{"compound": "MgCdS2 (magnesium cadmium sulfide)", "space_group": "Pmn21", "method": "HSE", "unit cell volume [Å³]": 192.4, "number of formula units Z": 2}
{"compound": "Sc2GeO", "space_group": "P63/mmc", "method": "MS-PBEl", "unit cell volume [Å³]": 122.5, "number of formula units Z": 2}
{"compound": "Y2TaNbO8 (yttrium tantalum niobium oxide)", "space_group": "P2", "method": "SevenNet-0+D3(BJ) (machine-learned potential)", "unit cell volume [Å³]": 148.8, "number of formula units Z": 1, "volume per atom [Å³]": 12.40}
{"compound": "intermetallic TiTaCu", "space_group": "P4/nmm", "method": "EAM (force field)", "unit cell volume (6 atoms) [Å³]": 96.95, "volume per atom [Å³]": 16.16}
{"compound": "Cs2K2OBr2", "space_group": "I4/mmm", "method": "MS-B86bl", "unit cell volume (Z = 2) [Å³]": 562.3}
{"compound": "SrCaAg2Bi2", "space_group": "P21/m", "method": "GGA-PBEsol", "unit cell volume [Å³]": 326.6, "number of formula units Z": 2}
{"compound": "intermetallic LaIn3", "space_group": "Pm-3m", "method": "r2SCAN+D3", "unit cell volume [Å³]": 106.2, "number of atoms in the cell": 4, "volume per atom [Å³]": 26.54}
{"compound": "Pt5AgP (platinum silver phosphide)", "space_group": "P4/mmm", "method": "PET-OMat-S (machine-learned potential)", "unit cell volume (7 atoms) [Å³]": 110.8}
{"compound": "yttrium monoxide (YO)", "space_group": "R-3m", "method": "r²SCAN", "unit cell volume (hexagonal axes) [Å³]": 216.8, "number of atoms in the cell": 12, "volume per atom [Å³]": 18.07}
{"compound": "Li5AlSi2O8", "space_group": "Pc", "method": "r2SCAN+rVV10", "unit cell volume (32 atoms) [Å³]": 308.2, "volume per atom [Å³]": 9.630}
{"compound": "intermetallic Hf2TiRu", "space_group": "P4/mmm", "method": "GGA-PBEsol", "unit cell volume (Z = 1) [Å³]": 70.95}
{"compound": "BaSrPtBr (barium strontium platinum bromide)", "space_group": "P21/m", "method": "HSE", "unit cell volume [Å³]": 264.6, "number of formula units Z": 2, "volume per atom [Å³]": 33.08}
{"compound": "InGa2Y2ScN6", "space_group": "Amm2", "method": "GGA-PBEsol", "unit cell volume [Å³]": 336.0, "number of formula units Z": 2, "volume per atom [Å³]": 14.00}
{"compound": "Ag2Ga2TeS3", "space_group": "C2", "method": "r2SCAN+rVV10", "unit cell volume (16 atoms) [Å³]": 370.4}
{"compound": "Mg2GeSiSb4", "space_group": "I-4", "method": "r²SCAN", "unit cell volume [Å³]": 493.1, "number of formula units Z": 2}
{"compound": "intermetallic Sc2Rh4ZnPb", "space_group": "R-3m", "method": "r²SCAN", "unit cell volume (hexagonal axes, 24 atoms) [Å³]": 381.8}
{"compound": "diniobium carbide (Nb2C)", "space_group": "P-3m1", "method": "rev-vdW-DF2", "unit cell volume [Å³]": 42.05, "number of formula units Z": 1}
{"compound": "C10H4Bi2S2", "space_group": "P21/c", "method": "r2SCAN+D3(BJ)", "unit cell volume (Z = 2) [Å³]": 510.2}
{"compound": "V4Rh4Ga2BiSb", "space_group": "I-4", "method": "r2SCAN+rVV10", "unit cell volume [Å³]": 413.7, "number of formula units Z": 2}
{"compound": "Sc2Zr2Se3S3", "space_group": "Pm", "method": "GGA-PBEsol", "unit cell volume [Å³]": 221.2, "number of formula units Z": 1, "volume per atom [Å³]": 22.12}
{"compound": "intermetallic Mg2Ta2Sc", "space_group": "I4/mmm", "method": "LDA", "unit cell volume (Z = 2) [Å³]": 188.3}
{"compound": "Na3PtO2 (sodium platinum oxide)", "space_group": "P42/mnm", "method": "MACE-MPA-0 (machine-learned potential)", "unit cell volume [Å³]": 200.7, "number of atoms in the cell": 12}
{"compound": "intermetallic Rh3Zn", "space_group": "Imm2", "method": "r²SCAN", "unit cell volume (Z = 2) [Å³]": 109.4}
{"compound": "Al4P3Bi", "space_group": "I-42m", "method": "GFN1-xTB (tight binding)", "unit cell volume [Å³]": 394.6, "number of atoms in the cell": 16}
{"compound": "intermetallic Ni2Cu7", "space_group": "P-31m", "method": "HSE", "unit cell volume [Å³]": 103.9, "number of formula units Z": 1}
{"compound": "TiO2", "space_group": "P42/nmc", "method": "GGA-PBEsol", "unit cell volume (Z = 2) [Å³]": 58.14}
{"compound": "intermetallic Ti3MnRh4", "space_group": "P4/mmm", "method": "r²SCAN", "unit cell volume [Å³]": 116.5, "number of atoms in the cell": 8}
{"compound": "InSbO2", "space_group": "R-3m", "method": "LDA", "unit cell volume (hexagonal axes) [Å³]": 189.0, "number of atoms in the cell": 12}
{"compound": "FeReO4", "space_group": "I41md", "method": "r2SCAN+U", "unit cell volume (24 atoms) [Å³]": 258.2}
{"compound": "InAl2N3 (indium aluminum nitride)", "space_group": "Cm", "method": "PET-OMat-S (machine-learned potential)", "unit cell volume [Å³]": 294.7, "number of formula units Z": 4}
{"compound": "intermetallic Y2ScMg", "space_group": "P4mm", "method": "r²SCAN", "unit cell volume (4 atoms) [Å³]": 114.1}
{"compound": "YAlCl6", "space_group": "C2", "method": "MACE-MPA-0+D3(BJ) (machine-learned potential)", "unit cell volume [Å³]": 419.2, "number of formula units Z": 2}